Simulation summary

r2SCAN run on Ti₂NbAl₅ intermetallic [Pmm2, No. 25] finished: electron-phonon coupling constant λ = 0.253, electrons' mean free path at 300 K = 9.698 nm
r2SCAN run on ZrNiCu₄ intermetallic [F4̄3m, No. 216] finished: electron-phonon coupling constant λ = 0.168, electrons' mean free path at 300 K = 12.25 nm